{"formula": "Rb2PbBr2Cl4", "sg": "I4/mmm, no. 139", "xc": "r2SCAN+rVV10", "volume of the conventional unit cell [Å³]": 551.9, "number of formula units Z": 2}
{"formula": "Nb3In", "sg": "P4/mmm, no. 123", "xc": "r²SCAN", "volume of the conventional unit cell (Z = 1) [Å³]": 75.40}
{"formula": "Ta2NbMoC3", "sg": "R3m, no. 160", "xc": "r²SCAN", "volume of the conventional unit cell (hexagonal axes) [Å³]": 253.4, "number of atoms in the cell": 21}
{"formula": "TaNbN", "sg": "P3m1, no. 156", "xc": "PET-MAD-S 1.6 (machine-learned potential)", "volume of the conventional unit cell [Å³]": 40.59, "number of formula units Z": 1}
{"formula": "Sb2Te3", "sg": "P-3m1, no. 164", "xc": "rev-vdW-DF2", "volume of the conventional unit cell (5 atoms) [Å³]": 168.6}
{"formula": "rock-salt ScN", "sg": "Fm-3m, no. 225", "xc": "PET-OMat-S (machine-learned potential)", "volume of the conventional unit cell [Å³]": 92.22, "number of atoms in the cell": 8}
{"formula": "RbInS2", "sg": "C2/c, no. 15", "xc": "r2SCANh", "volume of the conventional unit cell (64 atoms) [Å³]": 1921}
{"formula": "GaAl4P4As", "sg": "Cm, no. 8", "xc": "MACE-MPA-0 (machine-learned potential)", "volume of the conventional unit cell (20 atoms) [Å³]": 424.6}
{"formula": "RuAl5", "sg": "Pmmm, no. 47", "xc": "r²SCAN", "volume of the conventional unit cell [Å³]": 89.17, "number of atoms in the cell": 6, "volume per atom [Å³]": 14.86}
{"formula": "Hf2S3", "sg": "C2/m", "xc": "HSE06", "volume of the conventional unit cell [Å³]": 393.1, "number of atoms in the cell": 20}
{"formula": "Hf2Se", "sg": "P6_3/mmc, no. 194", "xc": "r²SCAN", "volume of the conventional unit cell [Å³]": 125.3, "number of atoms in the cell": 6}
{"formula": "TaNi3", "sg": "Pm-3n, no. 223", "xc": "PET-OMAD-S (machine-learned potential)", "volume of the conventional unit cell [Å³]": 97.33, "number of formula units Z": 2}